Simulation summary

r2SCAN meta-GGA predicts that amorphous Sn70W19Zn11 oxide (remark: a learned potential made the glass) has a static k value of 16.811.